DFT results

According to HSE06+SOC, electron carriers in half-Heusler HfIrSb (space group F-43m) has a thermopower S with 1e+18 carriers/cm³ at 600 K of -439 uV/K, a thermopower S with 1e+19 carriers/cm³ at 600 K of -249 uV/K, a thermopower S with 1e+20 carriers/cm³ at 600 K of -113 uV/K and a thermopower S with 1e+21 carriers/cm³ at 600 K of -122 uV/K.
At the HSE06+SOC level, electron carriers in barium gallate (space group Cc) shows a thermopower S with 1e+18 carriers/cm³ at 600 K of -464 uV/K, a thermopower S with 1e+19 carriers/cm³ at 600 K of -269 uV/K and a thermopower S with 1e+20 carriers/cm³ at 600 K of -104 uV/K.
According to r2SCAN+SOC, holes in MgSnTeO6 (space group P321) (remark: The holes are so heavy that they may hop rather than move in bands, which the calculation assumes) has a thermopower S with 1e+18 carriers/cm³ at 600 K of 848 uV/K, a thermopower S with 1e+19 carriers/cm³ at 600 K of 649 uV/K, a thermopower S with 1e+20 carriers/cm³ at 600 K of 450 uV/K and a thermopower S with 1e+21 carriers/cm³ at 600 K of 250 uV/K.
According to HSE06+SOC, electron carriers in B8O (space group Cm) has a thermopower S with 1e+18 carriers/cm³ at 600 K of -688 uV/K, a thermopower S with 1e+19 carriers/cm³ at 600 K of -490 uV/K, a thermopower S with 1e+20 carriers/cm³ at 600 K of -295 uV/K and a thermopower S with 1e+21 carriers/cm³ at 600 K of -119 uV/K.
According to r2SCAN+SOC, holes in CuGa3As2Te2 (space group P-4m2) (remark: The undoped crystal's own electrons and holes change the coefficient by 10 μV/K or more up to 10¹⁹ per cm³ at 600 K and up to 10¹⁹ at 900 K, and the second set's often at heavier doping and lower temperature too. Those values, of which some even have their sign reversed, hang on the gap, and on giving electrons and holes the same relaxation time. r2SCAN usually makes a gap too narrow. HSE06 gives these bands a gap of 0.80 eV) has a thermopower S with 1e+18 carriers/cm³ at 600 K of 63 uV/K, a thermopower S with 1e+19 carriers/cm³ at 600 K of 346 uV/K, a thermopower S with 1e+20 carriers/cm³ at 600 K of 203 uV/K and a thermopower S with 1e+21 carriers/cm³ at 600 K of 98 uV/K.
At the r2SCAN+SOC level, electron carriers in SrZnAs2O7 (space group P21/c) shows a thermopower S with 1e+18 carriers/cm³ at 600 K of -479 uV/K, a thermopower S with 1e+19 carriers/cm³ at 600 K of -284 uV/K and a thermopower S with 1e+20 carriers/cm³ at 600 K of -115 uV/K.
At the HSE06+SOC level, electrons in Ca3LaRhO6 (space group R-3c) shows a thermopower S with 1e+18 carriers/cm³ at 600 K of -825 uV/K, a thermopower S with 1e+19 carriers/cm³ at 600 K of -627 uV/K, a thermopower S with 1e+20 carriers/cm³ at 600 K of -428 uV/K and a thermopower S with 1e+21 carriers/cm³ at 600 K of -228 uV/K.
At the HSE06+SOC level, electron carriers in cubic magnesium peroxide shows a thermopower S with 1e+18 carriers/cm³ at 600 K of -863 uV/K, a thermopower S with 1e+19 carriers/cm³ at 600 K of -665 uV/K, a thermopower S with 1e+20 carriers/cm³ at 600 K of -466 uV/K and a thermopower S with 1e+21 carriers/cm³ at 600 K of -268 uV/K.
At the HSE06+SOC level, electron carriers in SrAgAsO4 (space group Cmcm) shows a thermopower S with 1e+18 carriers/cm³ at 600 K of -462 uV/K, a thermopower S with 1e+19 carriers/cm³ at 600 K of -268 uV/K and a thermopower S with 1e+20 carriers/cm³ at 600 K of -102 uV/K.
At the r2SCAN+SOC level, electron carriers in Ca3As2P (space group P-62m) (remark: The undoped crystal's own electrons and holes change the coefficient by 10 μV/K or more up to 10¹⁹ per cm³ at 300 K, up to 10¹⁹ at 600 K and up to 10²⁰ at 900 K, and the second set's often at heavier doping and lower temperature too. Those values hang on the gap, and on giving electrons and holes the same relaxation time. r2SCAN usually makes a gap too narrow. HSE06 gives these bands a gap of 0.37 eV) shows a thermopower S with 1e+18 carriers/cm³ at 600 K of -174 uV/K, a thermopower S with 1e+19 carriers/cm³ at 600 K of -209 uV/K, a thermopower S with 1e+20 carriers/cm³ at 600 K of -188 uV/K and a thermopower S with 1e+21 carriers/cm³ at 600 K of -54 uV/K.
At the r2SCAN+SOC level, electrons in B2 TiRu (space group Pm-3m) (remark: The undoped crystal's own electrons and holes change the coefficient by 10 μV/K or more up to 10²¹ per cm³ at 300 K, up to 10²¹ at 600 K and up to 10²¹ at 900 K, and the second set's often at heavier doping and lower temperature too. Those values, of which some even have their sign reversed, hang on the overlap, and on giving electrons and holes the same relaxation time. HSE06 gives these bands no gap) shows a thermopower S with 1e+18 carriers/cm³ at 600 K of 7 uV/K, a thermopower S with 1e+19 carriers/cm³ at 600 K of 7 uV/K, a thermopower S with 1e+20 carriers/cm³ at 600 K of 6 uV/K and a thermopower S with 1e+21 carriers/cm³ at 600 K of 6 uV/K.
At the r2SCAN+SOC level, holes in calcium zirconate (space group R3c) shows a thermopower S with 1e+18 carriers/cm³ at 600 K of 868 uV/K, a thermopower S with 1e+19 carriers/cm³ at 600 K of 670 uV/K, a thermopower S with 1e+20 carriers/cm³ at 600 K of 472 uV/K and a thermopower S with 1e+21 carriers/cm³ at 600 K of 274 uV/K.
At the HSE06+SOC level, electron carriers in ordered AuTe0.5S0.5 (space group Cm) shows a thermopower S with 1e+18 carriers/cm³ at 600 K of -28 uV/K, a thermopower S with 1e+19 carriers/cm³ at 600 K of -38 uV/K, a thermopower S with 1e+20 carriers/cm³ at 600 K of -94 uV/K and a thermopower S with 1e+21 carriers/cm³ at 600 K of -38 uV/K.
According to HSE06+SOC, electron carriers in ordered Mg0.8Zn0.2Se (space group R3m) has a thermopower S with 1e+18 carriers/cm³ at 600 K of -379 uV/K, a thermopower S with 1e+19 carriers/cm³ at 600 K of -192 uV/K and a thermopower S with 1e+20 carriers/cm³ at 600 K of -56 uV/K.
According to r2SCAN+SOC, electrons in Ag2MgGeTe4 (space group I-42m) (remark: The undoped crystal's own electrons and holes change the coefficient by 10 μV/K or more up to 10¹⁹ per cm³ at 600 K and up to 10²⁰ at 900 K, and the second set's often at heavier doping and lower temperature too. Those values hang on the gap, and on giving electrons and holes the same relaxation time. r2SCAN usually makes a gap too narrow. HSE06 gives these bands a gap of 0.60 eV) has a thermopower S with 1e+18 carriers/cm³ at 600 K of -163 uV/K, a thermopower S with 1e+19 carriers/cm³ at 600 K of -258 uV/K, a thermopower S with 1e+20 carriers/cm³ at 600 K of -154 uV/K and a thermopower S with 1e+21 carriers/cm³ at 600 K of -64 uV/K.
According to HSE06+SOC, electrons in La2ZrO5 (space group Pnma) has a thermopower S with 1e+18 carriers/cm³ at 600 K of -720 uV/K, a thermopower S with 1e+19 carriers/cm³ at 600 K of -522 uV/K, a thermopower S with 1e+20 carriers/cm³ at 600 K of -325 uV/K and a thermopower S with 1e+21 carriers/cm³ at 600 K of -134 uV/K.